Simulation summary

Task: estimate the r2SCAN+rVV10 result for Br$_2$ClLu [#5].
Answer: ΔE$_f$ -2.25 eV per atom

Task: estimate the DFT-r2SCAN result for Cu$_6$GaMn [#187].
Answer: ΔE$_f$ -0.04 eV per atom

Task: estimate the DFT-r2SCAN result for H$_6$Na$_4$Ru [#167].
Answer: ΔE$_f$ -0.35 eV per atom

Q: What does MS1 give for Ti2NbIn [P4/mmm] (remark: doubtful: it includes the strain energy of another functional's geometry)?
A: The ΔE$_f$ is -0.20 eV per atom.

Task: estimate the r2SCAN+rVV10 result for CsCuHfSe$_2$Te [#11].
Answer: ΔE$_f$ -1.18 eV per atom

Q: What does DFT-r2SCAN give for Ba$_2$GeO$_8$Ti$_2$ [#35]?
A: The ΔE$_f$ is -3.00 eV per atom.

Task: estimate the DFT-r2SCAN result for In$_5$Mn$_7$Ta$_8$ [#47].
Answer: ΔE$_f$ -0.06 eV per atom

Q: What does DFT-HSE06 give for zero-dimensional perovskite tetracesium lead hexabromide?
A: The ΔE$_f$ is -1.72 eV per atom.

Q: What does DFT-HSE06 give for AgSiY$_2$ [#225]?
A: The ΔE$_f$ is -0.51 eV per atom.

Q: What does r2SCAN+rVV10 give for AsSc$_3$Te$_3$ [#176]?
A: The ΔE$_f$ is -1.41 eV per atom.

Task: estimate the DFT-r2SCAN result for Nb5VMo4 [P4/mmm].
Answer: ΔE$_f$ -0.10 eV per atom

Task: estimate the DFT-r2SCAN result for Sc2Ni2Be [C2/c].
Answer: ΔE$_f$ -0.41 eV per atom